1. CsRbCdCl₄ (I4mm): r2SCAN+rVV10 me* (∥ ab) 0.42 m0, me*[001] 0.90 m0
2. AsOF₃ (P1): r2SCAN+rVV10 me* (2° from [100]) 0.48 m0, effective mass of electrons (7° from the normal to the a–c plane) 0.96 m0, electron effective mass at 7° from the c axis 1.0 m0
3. LiTlHg2S4 (I-42m): r2SCAN+rVV10 me* (∥ ab) 0.14 m0, me*[001] 0.16 m0
4. Ba5O(PO4)3 (P63/m): r2SCAN meta-GGA me*[001] 9.0 m0
5. LiAg₂PdBr₆ (P1): r2SCAN+rVV10 effective electron mass at 2° to the [101̄] direction 1.3 m0, effective electron mass at 6° to the [11̄1] direction 1.8 m0, conduction-band effective mass at 16° to the b direction 4.1 m0
6. Ag₄TiTe₄ (I4̄2m): r2SCAN+rVV10 me* (∥ ab) 1.9 m0, me*[001] 1.2 m0
7. C₁₄H₁₇FO₄ (P1̄): r2SCAN+rVV10 conduction-band effective mass at 20° to the b direction 2.7 m0, effective electron mass at 21° to the [11̄0] direction 5.0 m0
8. C7H8N6O2S (P-1): r2SCAN+rVV10 me* (6° from [100]) 4.1 m0, effective mass of electrons (15° from the normal to the a–c plane) 12 m0
9. AgSiF₅ (C2/c): r2SCAN meta-GGA electron effective mass at 2° from the c axis 0.58 m0, me* (2° from a*) 0.65 m0, electron effective mass me* along the b direction 0.66 m0
10. Mn₂PS₆ (P3̄1m): r2SCAN+rVV10 me* (∥ ab) 0.88 m0, me*[001] 2.7 m0
11. Li₂TeBr₆ (P3̄1m): r2SCAN+rVV10 me* (∥ ab) 1.1 m0, me*[001] 0.79 m0
12. Cd₂PtBr₈ (C2/m): r2SCAN+rVV10 electron effective mass me* along the b direction 5.0 m0, me* (2° from a*) 6.0 m0, electron effective mass at 2° from the c axis 9.7 m0
13. Li2V(AsO4)(CO3) (P21/m): r2SCAN meta-GGA electron effective mass me* along the b direction 2.7 m0
14. Na₂DySbTe₄ (P2/m): r2SCAN+rVV10 electron effective mass me* along the b direction 0.14 m0, me* (2° from [100]) 0.29 m0, electron effective mass at 2° from the normal to the ab plane 0.45 m0
15. Sc2(TeO3)3 (P63/m): r2SCAN meta-GGA me* (∥ ab) 3.3 m0, me*[001] 1.5 m0
16. La₂GdSbO₇ (Imma): r2SCAN meta-GGA me*[001] 0.52 m0, electron effective mass me* along the b direction 0.53 m0, me*[100] 0.65 m0
17. SnGe₂Se₃ (P2₁/m): r2SCAN+rVV10 electron effective mass at 3° from the normal to the ab plane 0.081 m0, electron effective mass me* along the b direction 0.14 m0, me* (3° from [100]) 0.85 m0
18. LiSrGaP₂ (C2/m): r2SCAN meta-GGA electron effective mass me* along the b direction 0.13 m0, electron effective mass at 6° from the c axis 2.1 m0, me* (6° from a*) 3.3 m0
19. CmSb₃O₉ (Cmcm): r2SCAN meta-GGA me*[100] 0.34 m0, me*[001] 0.35 m0, electron effective mass me* along the b direction 0.35 m0
20. TlMnFe2Br8 (Cm): r2SCAN+U+rVV10 electron effective mass me* along the b direction 3.0 m0, me*[100] 11 m0
21. Na₂CaUCl₈ (P2/m): r2SCAN+U electron effective mass me* along the b direction 15 m0, effective electron mass at 2° to the [101] direction 20 m0
22. Ni₃PoO₆ (R3): r2SCAN+U me* (∥ ab) 0.41 m0, me*[001] 0.39 m0
23. CsLiMgS₂ (C2/m): r2SCAN+rVV10 electron effective mass me* along the b direction 0.33 m0, effective electron mass at 13° to the [101̄] direction 0.38 m0, effective electron mass at 4° to the [101] direction 0.68 m0
24. Tl₂Pb₂Se₃ (C2/m): r2SCAN+rVV10 effective electron mass at 3° to the [101̄] direction 0.15 m0, electron effective mass at 28° from the normal to the ab plane 0.18 m0, electron effective mass me* along the b direction 0.23 m0
25. C9H12Cl2NO4P (P-1): r2SCAN+rVV10 me* (3° from [100]) 2.9 m0, effective mass of electrons (14° from the normal to the a–c plane) 5.0 m0
26. YAlWO₆ (P3̄1c): r2SCAN meta-GGA me* (∥ ab) 1.1 m0, me*[001] 2.4 m0
27. K₂BaMo₂O₈ (R3̄m): r2SCAN meta-GGA me* (∥ ab) 3.6 m0, me*[001] 4.8 m0
28. V₃OF₁₁ (P1): r2SCAN+U+rVV10 electron effective mass me* along the b direction 3.9 m0
29. Pb₅Cu₂(CO₃)(SO₄)₃(OH)₆ (Pmn2₁): r2SCAN+rVV10 me*[001] 11 m0, electron effective mass me* along the b direction 16 m0
30. Tl₂VHCl₆ (P2₁/c): r2SCAN+U+rVV10 me* along [101] 2.3 m0, electron effective mass me* along the b direction 42 m0, effective electron mass at 19° to the [101̄] direction 50 m0
31. Mg₄GeSe₆ (Cc): r2SCAN+rVV10 me*[100] 0.26 m0, electron effective mass me* along the b direction 0.28 m0, electron effective mass perpendicular to the ab plane 0.29 m0
32. C₁₆H₁₀F₂O₃ (P1̄): r2SCAN+rVV10 me*[100] 2.5 m0, effective electron mass at 15° to the [011] direction 7.7 m0, effective electron mass at 8° to the [011̄] direction 30 m0